| Crystal | Space group | System | Theory | Remark | Result |
|---|---|---|---|---|---|
| CuAl5S8 | F-43m | - | r2SCAN meta-GGA | - | Kurtz–Perry effective second-harmonic generation coefficient d$_{KP}$ 5.04 pm/V; largest nonlinear optical coefficient d with fundamental and second harmonic polarised in the same direction 6.88 pm/V; index of refraction 2.474; Miller's rule coefficient Δ 0.038 pm/V |
| potassium lithium zinc sulfide KLiZnS$_{2}$ | I$\bar{4}$m2 | (001) surface | r2SCAN+rVV10 | - | surface IP 3.09 eV |
| Sr-Pt-Zn-Ga compound Sr$_{2}$PtZn$_{3}$Ga$_{4}$ | P$\bar{4}$m2 | - | r2SCAN meta-GGA | - | formation enthalpy -0.51 eV/atom |
| FrBr | Fm-3m | - | r2SCAN+rVV10 | - | avg. Bader vol. (Fr) 46.3 Å^3; avg. Bader vol. (Br) 48.5 Å^3 |
| Ba$_{2}$BO$_{3}$Br | P$\bar{3}$m1 | interstitial H | HSE06 hybrid DFT | - | (+/-) level relative to the valence band maximum 3.18 eV; (+/-) level's depth below the conduction band minimum 1.71 eV |
| calcium ruthenium nitride Ca$_{4}$RuN$_{4}$ | P$\bar{1}$ | - | r2SCAN meta-GGA | - | elastic stiffness C44 52.7 GPa; elastic stiffness C55 39.4 GPa; elastic stiffness C66 54.0 GPa; elastic stiffness C14 -5.4 GPa; elastic stiffness C15 -10.5 GPa; elastic stiffness C16 -2.6 GPa |
| Ti8Ir7Al15 | Imm2 | - | r2SCAN meta-GGA | - | density of states at the Fermi level with spin-orbit coupling 0.46 per eV per atom; spin-orbit-corrected cohesive energy E$_{coh}$ 5.42 eV/atom |
| nickel silver silicide Ni$_{4}$Ag$_{2}$Si$_{7}$ | C2/m | - | r2SCAN meta-GGA | - | electric field gradient V$_{zz}$ at Ag 7.42 ×10²¹ V/m²; Ag-site field-gradient asymmetry parameter 0.63 |
| Tm$_{3}$O$_{4}$F | R$\bar{3}$m | (0001) surface | r2SCAN meta-GGA | - | γ$_{surf}$ 0.44 J/m² |
| C$_{2}$F$_{3}$N | Cmc2$_{1}$ | at 3 GPa | HSE06+D3 | - | lattice parameter a 6.487 Å; b lattice parameter 5.507 Å; length of lattice vector c 8.136 Å; mass per unit volume 2.172 g cm⁻³; ⟨d$_{NN}$⟩ 1.269 Å; average F-site bond length (first coordination sphere) 1.330 Å |
| Ti$_{3}$O$_{3}$N$_{2}$ | Cmcm | N vacancy, in equilibrium with the phases into which the crystal would decompose | r2SCAN with HSE06 band edges | further charges may be stable | defect formation enthalpy with the Fermi energy at midgap 0.48 eV |
| MgGeF6 | R-3 | at 600 K | r2SCAN meta-GGA | - | median free path of the heat carriers 11 nm; median v$_{g}$ (heat carriers) 3.0 km s⁻¹; median τ of heat-carrying phonons 3.2 ps |